Calculated properties

| Crystal | Symmetry | Functional | Result |
|---|---|---|---|
| AuGa5Te8 | P-42m | GGA-PBEsol | unit-cell volume 418.8 Å³; number of atoms in the cell 14; volume per atom 29.92 Å³ |
| NiAs-type zirconium monotelluride | - | vdW-DF-cx | volume of the conventional unit cell (Z = 2) 95.48 Å³; volume per atom 23.87 Å³ |
| Zr5Cu2Al | #139 | GGA-PBEsol | unit cell volume 295.4 Å³; number of atoms in the cell 16 |
| Cs2LiYF6 | #225 | r²SCAN | cell volume 682.9 Å³; number of atoms in the cell 40; volume per atom 17.07 Å³ |
| TaPd6Pt | I4/mmm | r²SCAN | unit cell volume (16 atoms) 242.6 Å³; volume per atom 15.16 Å³ |
| Y2CS | #160 | GGA-PBEsol | volume of the conventional unit cell (hexagonal axes) 222.1 Å³; number of formula units Z 3 |
| Y2CI2 | R-3m | rev-vdW-DF2 | unit cell volume (hexagonal axes, 15 atoms) 399.6 Å³ |
| MgAgAs-type LuNiSb | - | r²SCAN | cell volume V 241.1 Å³; number of formula units Z 4 |
| AlNbO4 (aluminium niobate) | #14 | SevenNet-0 (machine-learned potential) | cell volume V (12 atoms) 128.9 Å³ |
| Zn4Te3O | Cm | GGA-PBEsol | unit cell volume 388.3 Å³; number of formula units Z 2; volume per atom 24.27 Å³ |
| Al2MoO6 | #136 | HSE | cell volume (18 atoms) 171.4 Å³; volume per atom 9.520 Å³ |
| La2PtCu3Ga4 | #115 | r²SCAN | cell volume (Z = 1) 186.0 Å³; volume per atom 18.60 Å³ |
| spinel zinc rhodium oxide | - | r²SCAN | conventional cell volume 618.2 Å³; number of atoms in the cell 56 |
| Cu2HgGeTe2Se2 | #5 | HSE06+D3 | volume of the conventional unit cell (Z = 2) 396.0 Å³ |
| Sc2Pd2Au | P4/mbm | r²SCAN | conventional cell volume 181.3 Å³; number of formula units Z 2 |
| In2PI | #156 | LDA | unit cell volume (12 atoms) 324.4 Å³ |